Simulation summary

[a learned potential, harmonic, on a structure that the potential relaxed and DFT didn't] Hf3GeO8 [#121]: MLIP ratio of the top to the bottom of the first phonon gap (1 if gapless) = 1.03, ZPE (MLIP) = 73.9 meV per atom, vibrational entropy at 298 K from a machine-learning potential = 216 J/(mol K)
[r2SCAN meta-GGA] RuAl2 [#139]: energy above the convex hull = 20 meV per atom, E_coh per atom = 5.24 eV/atom, density of states at the Fermi energy = 0.04 per eV per atom, bare linear specific-heat coefficient γ_b = 0.24 mJ/(mol K²), density = 6.26 g/cc; vs experiment: RuAl2 (Fddd): density 6.206 g/cm³ (X-ray)
[r2SCAN+U] SmCrO3 [#62]: vibrational entropy S_vib at T = 50 K = 5.5 J/(mol K), vibrational entropy S_vib at T = 100 K = 21.0 J/(mol K), vibrational entropy S_vib at T = 200 K = 58.5 J/(mol K), vibrational entropy S_vib at T = 298 K = 93.0 J/(mol K), vibrational entropy S_vib at T = 600 K = 168.0 J/(mol K), vibrational entropy S_vib at T = 1000 K = 229.0 J/(mol K)
[r2SCAN meta-GGA] InP3O9 [#9]: C_v(50 K) = 35 J/(mol K), C_v(100 K) = 83 J/(mol K), C_v(200 K) = 157 J/(mol K), C_v(298 K) = 203 J/(mol K), C_v(600 K) = 273 J/(mol K), C_v(1000 K) = 303 J/(mol K)
[r2SCAN+rVV10] Sr2Au5Sb3 [#72]: energy above the convex hull = 62 meV per atom, E_coh per atom = 3.68 eV/atom, density of states at the Fermi energy = 0.33 per eV per atom, bare linear specific-heat coefficient γ_b = 7.8 mJ/(mol K²), density = 10.42 g/cc, formation energy with SOC = -0.548 eV/atom
[PBEsol+DMFT] W5Mo3 [#6]: electronic specific heat coefficient C_el/T = 7.192 mJ/(mol K²)
[r2SCAN meta-GGA] Ca2SiF8 [#12]: C_v(50 K) = 32 J/(mol K), C_v(100 K) = 91 J/(mol K), C_v(200 K) = 175 J/(mol K), C_v(298 K) = 216 J/(mol K), C_v(600 K) = 256 J/(mol K), C_v(1000 K) = 267 J/(mol K)
[r2SCAN+rVV10] Ag3OsBr9 [#9]: energy above the convex hull = 44 meV per atom, E_coh per atom = 2.69 eV/atom, density of states at the Fermi energy = 0.38 per eV per atom, bare linear specific-heat coefficient γ_b = 11.6 mJ/(mol K²), density = 5.54 g/cc, formation energy with SOC = -0.269 eV/atom